r2SCAN gives Au2Be (I4/mmm) a rigidity modulus of 31 GPa and a modulus of elasticity in tension of 87 GPa.
r²SCAN+U gives Sr2CoSi2O7 (P-421m) a rigidity modulus of 43 GPa and a modulus of elasticity in tension of 112 GPa.